## Mn2Zn4Ba2As2Te5 in I-4m2, (103)-oriented surface
r²SCAN+rVV10 results
remark: may be polar
surface formation energy: 0.7 J/m^2

## lanthanum iron carbide La3FeC3 in Cmcm, (001)-oriented surface, 5.4 Å film
DFT-PBEsol results
surface formation energy: 0.9 J/m^2

## hafnium zirconium cobalt arsenide HfZrCoAs in P21/m, (100)-oriented surface
DFT-r2SCAN results
surface formation energy: 1.6 J/m^2

## CuMg2AlTe4 in I-4, (102) surface
DFT-r2SCAN results
surface formation energy: 0.4 J/m^2

## Pt8ReO4(PO4)(SO4)6 in P2, (001) surface
DFT-r2SCAN results
remark: may be polar
surface formation energy: 0.5 J/m^2

## jeppeite (K2Ti6O13) in C2/m, (110) surface
DFT-r2SCAN results
surface formation energy: 0.8 J/m^2

## Ru-Rh-Al compound RuRh5Al6 in Immm, (001)-oriented surface, 6.3 Å film
DFT-PBEsol results
surface formation energy: 2.3 J/m^2

## ZrCoGe in Pnma, (010) surface, 5.8 Å film
WC results
remark: doubtful: it includes the strain energy of another functional's geometry
surface formation energy: 2.4 J/m^2